DFT results

Compound, Symmetry, Functional, Result
Ir2Ni2Ge3Si, "Pm, #6", LDA, cell volume V 111.8 Å³; number of formula units Z 1; volume per atom 13.97 Å³
CuAg, Fd-3m, PET-OMAD-S (machine-learned potential), conventional cell volume (32 atoms) 454.3 Å³
TaWGe, P-62m, PBEsol, cell volume (Z = 3) 141.5 Å³
CaTcF6, "Fm-3m, #225", PET-MAD-S 1.6 (machine-learned potential), cell volume (32 atoms) 585.9 Å³
Li8HfO6, "R-3, #148", PET-MAD-S 1.6+D3(BJ) (machine-learned potential), "conventional cell volume (hexagonal axes, 45 atoms) 385.7 Å³"
ScTiSnN, "P-3m1, #164", HSE12+SOC, volume of the conventional unit cell (Z = 2) 123.3 Å³; volume per atom 15.42 Å³
YScSe2, "R-3m, #166", r2SCAN, unit cell volume (hexagonal axes) 265.3 Å³; number of formula units Z 3
Ba4Zn2Ga, "R-3m, #166", r2SCAN, "volume of the conventional unit cell (hexagonal axes, 21 atoms) 820.7 Å³"
NaInSe2, "I-42d, #122", HSE06, unit cell volume 492.1 Å³; number of formula units Z 4
ScHfAuZn, "P4mm, #99", PBEsol, unit cell volume 72.84 Å³; number of formula units Z 1
B2 CoFe, Pm-3m, CHGNet 0.3.0 (machine-learned potential), volume of the unit cell 22.78 Å³; number of formula units Z 1
BaPd(SeO3)2, "C2/m, #12", r2SCAN, unit cell volume (20 atoms) 341.6 Å³; volume per atom 17.08 Å³
Bi2AsS2, "C2/m, #12", r2SCAN+D4, volume of the conventional unit cell 518.0 Å³; number of formula units Z 4
Sc2TaN3, "P63/mmc, #194", r2SCAN, unit cell volume 130.7 Å³; number of formula units Z 2
Pd3Pt2AuIn6, "Immm, #71", r2SCAN, cell volume V 429.4 Å³; number of formula units Z 2
FeCu2Pt2Pd4, "Imm2, #44", EAM (force field), conventional cell volume 244.8 Å³; number of formula units Z 2
YBiO4, "I41/amd, #141", PBEsol, unit cell volume (24 atoms) 369.8 Å³
GaSi2N2, "P-3m1, #164", r2SCAN+rVV10, volume of the unit cell (Z = 2) 138.0 Å³
corundum-type V2O3, -, PBE+D3, unit cell volume (hexagonal axes) 289.2 Å³; number of formula units Z 6
Si4Ge3C, P-43m, PBEsol, volume of the conventional unit cell 144.6 Å³; number of atoms in the cell 8; volume per atom 18.08 Å³
Ga3Al3As5Sb, "Cm, #8", PBE+D3(BJ), volume of the unit cell (24 atoms) 576.2 Å³
TaMo3S7Te, "P3m1, #156", r2SCAN+D3(BJ), cell volume 227.8 Å³; number of atoms in the cell 12
CdHg3S2SeTe, Amm2, PET-OMat-S (machine-learned potential), volume of the conventional unit cell 482.7 Å³; number of formula units Z 2; volume per atom 30.17 Å³
In2GeS, "I-42d, #122", r2SCAN, volume of the conventional unit cell (16 atoms) 444.8 Å³